DFT results

KZnGa3P4 (P3m1) | Boltzmann equation in the hybrid HSE06 | share of the lattice thermal conductivity that is tunnelling between modes at 300 K by the Boltzmann equation in HSE06: 3.03 % | mean width of the phonons, as a share of their frequency, at 300 K by the Boltzmann equation in HSE06: 1.37 %
Sc₃GaO₆ (R3̄) | Boltzmann equation in the hybrid HSE06 | share of the lattice thermal conductivity that is tunnelling between modes at 300 K by the Boltzmann equation in HSE06: 6.55 % | ratio of the best direction's lattice thermal conductivity to the worst's at 300 K by the Boltzmann equation in HSE06: 1.08 | lattice thermal conductivity in HSE06 at 300 K in the worst direction: 11.68 W/(m K) | mean width of the phonons, as a share of their frequency, at 300 K by the Boltzmann equation in HSE06: 1.59 % | mean lattice thermal conductivity at 300 K by the Boltzmann equation in HSE06: 12.33 W/(m K)
ZnSiAsP (I2₁2₁2₁) | Boltzmann equation in the hybrid HSE06 | share of the lattice thermal conductivity that is tunnelling between modes at 300 K by the Boltzmann equation in HSE06: 0.00 % | ratio of the best direction's lattice thermal conductivity to the worst's at 300 K by the Boltzmann equation in HSE06: 1.05 | lattice thermal conductivity in its worst direction at 300 K by the Boltzmann equation in HSE06: 19.12 W/(m K) | mean width of the phonons, as a share of their frequency, at 300 K by the Boltzmann equation in HSE06: 0.70 % | mean lattice thermal conductivity in HSE06 at 300 K: 19.72 W/(m K)
SrCaMnO₄ (I4mm) | Boltzmann equation in the hybrid HSE06 | share of the lattice thermal conductivity that is tunnelling between modes at 300 K by the Boltzmann equation in HSE06: 9.17 % | mean width of the phonons, as a share of their frequency, at 300 K by the Boltzmann equation in HSE06: 3.96 %
β-vanadyl sulfate | Boltzmann equation in the hybrid HSE06 | share of the lattice thermal conductivity that is tunnelling between modes at 300 K by the Boltzmann equation in HSE06: 12.68 % | mean width of the phonons, as a share of their frequency, at 300 K by the Boltzmann equation in HSE06: 2.75 %
Ba4PtO6 (R-3c) | Boltzmann equation in the hybrid HSE06 | share of the lattice thermal conductivity that is tunnelling between modes at 300 K by the Boltzmann equation in HSE06: 12.69 % | ratio of the best direction's lattice thermal conductivity to the worst's at 300 K by the Boltzmann equation in HSE06: 1.20 | lattice thermal conductivity in HSE06 at 300 K in the worst direction: 2.43 W/(m K) | mean width of the phonons, as a share of their frequency, at 300 K by the Boltzmann equation in HSE06: 2.22 % | mean lattice thermal conductivity at 300 K by the Boltzmann equation in HSE06: 2.59 W/(m K)
CaZrV₂O₈ (I4̄m2) | Boltzmann equation in the hybrid HSE06 | share of the lattice thermal conductivity that is tunnelling between modes at 300 K by the Boltzmann equation in HSE06: 11.67 % | ratio of the best direction's lattice thermal conductivity to the worst's at 300 K by the Boltzmann equation in HSE06: 1.40 | lattice thermal conductivity in its worst direction at 300 K by the Boltzmann equation in HSE06: 4.62 W/(m K) | mean width of the phonons, as a share of their frequency, at 300 K by the Boltzmann equation in HSE06: 2.77 % | mean lattice thermal conductivity in HSE06 at 300 K: 5.2 W/(m K)